Calculated properties

- La2InBi in Cmcm: r²SCAN+rVV10 average imaginary part of the interband relative permittivity (800–2500 nm) 14
- HfTaIr₂ in P4/mmm, tetragonal: r2SCAN average imaginary part of the interband relative permittivity (800–2500 nm) 20
- Zr5Mn in Cmmm: r2SCAN average imaginary part of the interband relative permittivity (800–2500 nm) 42
- Y3Rh9Si2Sb3 in P-62m: r2SCAN average imaginary part of the interband relative permittivity (800–2500 nm) 31
- ZrTa₅C₅ in C2/m, monoclinic: r2SCAN average imaginary part of the interband relative permittivity (800–2500 nm) 33
- YZrZn₁₀ in Pmmm, orthorhombic: r2SCAN average imaginary part of the interband relative permittivity (800–2500 nm) 30
- Ir₂FeAl in P4/mmm, tetragonal: r2SCAN average imaginary part of the interband relative permittivity (800–2500 nm) 17
- Tb₃Cu₄Si₄ in Immm, orthorhombic: r2SCAN average imaginary part of the interband relative permittivity (800–2500 nm) 19
- SrGaBi₂ in P4/nmm, tetragonal: r²SCAN+rVV10 average imaginary part of the interband relative permittivity (800–2500 nm) 9.7
- AgAu₃ZnGa in P2₁/m, monoclinic: r2SCAN average imaginary part of the interband relative permittivity (800–2500 nm) 56
- Nb2BC in Cmcm: r2SCAN average imaginary part of the interband relative permittivity (800–2500 nm) 24
- TmOsB₂ in Pnma, orthorhombic: r2SCAN average imaginary part of the interband relative permittivity (800–2500 nm) 24
- Th2ZrB6C3 in P6/mmm: r2SCAN average imaginary part of the interband relative permittivity (800–2500 nm) 36
- Pd8Ga2Te in C2/m: r2SCAN average imaginary part of the interband relative permittivity (800–2500 nm) 33
- HfNi₂As in P6₃/mmc, hexagonal: r2SCAN average imaginary part of the interband relative permittivity (800–2500 nm) 19
- Ba₂Au₇As in P4̄m2, tetragonal: r2SCAN average imaginary part of the interband relative permittivity (800–2500 nm) 35
- Sc₂Al₂Ge₂C in I4/mmm, tetragonal: r2SCAN average imaginary part of the interband relative permittivity (800–2500 nm) 22
- YSc₃Al₈ in P3m1, trigonal: r2SCAN average imaginary part of the interband relative permittivity (800–2500 nm) 36
- CrMn₂SnN in P4/mmm, tetragonal: r2SCAN average imaginary part of the interband relative permittivity (800–2500 nm) 36
- InTiSe₂ in P6̄m2, hexagonal: r2SCAN average imaginary part of the interband relative permittivity (800–2500 nm) 18
- ScPtAl₄Ge₂ in R3̄m, rhombohedral: r2SCAN average imaginary part of the interband relative permittivity (800–2500 nm) 18
- Y₄AsS₃ in Pm3̄m, cubic: r2SCAN average imaginary part of the interband relative permittivity (800–2500 nm) 4.3
- Sr₂Pt₈P in Amm2, orthorhombic: r2SCAN average imaginary part of the interband relative permittivity (800–2500 nm) 44
- Ba₂Ag₃ZnSn₄ in P4̄m2, tetragonal: r2SCAN average imaginary part of the interband relative permittivity (800–2500 nm) 23